Calculated properties

| crystal | space group | theory | electron phonon coupling lambda | three lowest branches share of lambda [%] | superconducting temperature [K] | superconducting temperature anisotropic [K] | superconducting temperature by McMillan's formula [K] | superconducting temperature by Allen and Dynes formula [K] |
|---|---|---|---|---|---|---|---|---|
| Ga₂Sc | Imma | r2SCAN meta-GGA | 0.42 | 22 | 0.43 | 0.58 | 0.50 | 0.50 |